Calculations on TlIn3F10 [Pmma] with r2SCAN yield an elastic constant C44 of 29.3 GPa, an elastic constant C55 of 13.0 GPa and an elastic constant C66 of 11.9 GPa.